C3ClIrO3 in #28 by HSE06 with spin-orbit coupling => band gap with spin-orbit coupling in HSE06 1.45 eV, spin splitting at the valence edge in HSE06 84 meV, linear coefficient of the valence edge's spin splitting in HSE06 1.33 eV Å, share of Rashba's pattern in the valence edge's spins in HSE06 52 %, share of the valence edge's spins on one axis in HSE06 100 %, overall share of the valence edge's spins on one axis in HSE06 100 %